formula, symmetry, system, theory, remark, theoretical band gap [eV]
Hg2NaRbBr6, No. 148, -, r²SCAN+rVV10, -, 2.56
Sn5Co4, No. 116, -, r2SCAN, -, 0.00
Mn3Co2PtNi2, Fmm2, +1.2% biaxial strain in the (001) plane, PBEsol, doubtful, 0.00
Ru2ZrGe2, No. 139, -, PBEsol, -, 0.00